First-principles data

Formula & Symmetry & Functional & E_form [eV per atom] & lab value \\
\hline
tetragonal V5Si3 & - & DFT (r2SCAN) & -0.62 & formation enthalpy = -400 kJ/mol (298 K) \\
tetragonal BaPdIn2Si & #107 & DFT (r2SCAN) & -0.59 & - \\